## rhombohedral WHfNa2O6 (#148)
PET-OMat-S (machine-learned potential) results
conventional cell volume (hexagonal axes): 372.6 Å³
number of atoms in the cell: 30
volume per atom: 12.42 Å³